formula  symmetry  case  theory  remark  result
KMgP3O9  P-6c2  holes  HSE06 with spin–orbit coupling  -  Seebeck coefficient S at T = 600 K and doping concentration 1e+18 cm⁻³ 762 μV/K; Seebeck coefficient S at T = 600 K and doping concentration 1e+19 cm⁻³ 564 μV/K; Seebeck coefficient S at T = 600 K and doping concentration 1e+20 cm⁻³ 365 μV/K; Seebeck coefficient S at T = 600 K and doping concentration 1e+21 cm⁻³ 168 μV/K
Ca8AuZn2  C2/m  -  DFT-r2SCAN  -  bulk modulus B 26 GPa
MgZn2As2  P-3m1  -  DFT-PBEsol  -  cell volume per atom 18.7 Å3/atom
CaNiGa  P4/nmm  -  DFT-r2SCAN  -  principal EFG component Vzz at the Ca site -0.15 ×10²¹ V/m²; electric field gradient asymmetry η at the calcium nucleus 0.00; magnitude of the Ca quadrupole coupling constant 0.151 MHz; highest nuclear quadrupole resonance frequency of calcium 0.032 MHz; principal EFG component Vzz at the Ni site 0.95 ×10²¹ V/m²; electric field gradient asymmetry η at the nickel nucleus 0.00
Ti6WIr5  Cmmm  -  HISS  -  cell volume per atom 14.7 Å3/atom
Ta4FeCo  I422  -  DFT-r2SCAN  -  total DOS at the Fermi energy calculated with SOC 0.69 per eV per atom; spin-orbit-corrected cohesive energy E_coh 6.64 eV atom⁻¹
Ti2Pd4Pt  C2/m  -  DFT-r2SCAN  -  average net Bader charge per Ti atom 1.55 e; average net Bader charge per Pd atom -0.57 e; average net Bader charge per Pt atom -0.84 e
Ba2LaTaO6  I4/m  -  DFT (LDA)  -  calculated smallest valence-to-conduction band gap at the same k-point 3.670 eV
Na4AgF5  Immm  -  DFT-HSE06  -  calculated Eg 3.68 eV
V3GaN  Cmcm  -  DFT-r2SCAN  metallic, and in good metals electrons carry most of the heat  bulk-to-shear modulus ratio 1.65; longitudinal elastic wave velocity (vl) 6.54 km s⁻¹; vt 3.79 km s⁻¹; mean sound speed 4.21 km s⁻¹; θ_Debye 549 K; κph,min 1.5 W/(m·K)
NbWMoS6  Cm  on the lattice of NbWMoSe6  DFT-HSE06  -  calculated Eg 0.00 eV
Nb5Si3 (pentaniobium trisilicide)  I4/mcm  (111) surface plane  DFT-r2SCAN  -  work function Φ 4.19 eV